First-principles data

CrRh2In in I4/mmm / PBEsol / volume of the conventional unit cell: 117.4 Å³ / number of atoms in the cell: 8
Nd4Os6O19 in I23 / r2SCAN / cell volume V (58 atoms): 719.8 Å³
LaRh2PtB in P4/mmm / HSE06 / unit cell volume (5 atoms): 78.40 Å³
Sc2YN3 in P-3m1 / PBE / cell volume V (6 atoms): 75.50 Å³ / volume per atom: 12.58 Å³
CuCN in P6mm / HSE06+D3 (remark: doubtful: two programs disagree under rev-vdW-DF2) / unit cell volume (3 atoms): 54.01 Å³ / volume per atom: 18.00 Å³
GaAl2N3 in P-3m1 / PBEsol / unit cell volume (6 atoms): 52.04 Å³ / volume per atom: 8.673 Å³
GaAlO3 in R-3 / SevenNet-l3i5 (machine-learned potential) / volume of the unit cell (hexagonal axes): 281.7 Å³ / number of formula units Z: 6 / volume per atom: 9.389 Å³
Mg3Rh4Al in P4/mmm / PET-OMat-S (machine-learned potential) / unit-cell volume (Z = 1): 117.9 Å³
TaMo in Cmmm / SevenNet-0 (machine-learned potential) / unit cell volume: 67.89 Å³ / number of atoms in the cell: 4 / volume per atom: 16.97 Å³
Ge2Si3 in Imm2 / GFN1-xTB (tight binding) / unit-cell volume: 457.4 Å³ / number of formula units Z: 4 / volume per atom: 22.87 Å³
cubic perovskite SrCoO3 in Pm-3m / MACE-MPA-0 (machine-learned potential) / cell volume V: 58.45 Å³ / number of atoms in the cell: 5 / volume per atom: 11.69 Å³
Rb2SiH5F in I4mm / r2SCAN / unit-cell volume: 273.7 Å³ / number of formula units Z: 2
ZrCu2Cd in Fm-3m / r2SCAN / cell volume V: 256.2 Å³ / number of atoms in the cell: 16
CdAl5 in P2/m / PET-OMAD-S (machine-learned potential) / unit-cell volume: 103.4 Å³ / number of atoms in the cell: 6 / volume per atom: 17.23 Å³
Zn2In2PNO2 in Pm / r2SCAN / unit cell volume (Z = 1): 125.8 Å³ / volume per atom: 15.73 Å³
In3Al8BiP12 in P1 / r2SCAN / volume of the conventional unit cell: 540.2 Å³ / number of atoms in the cell: 24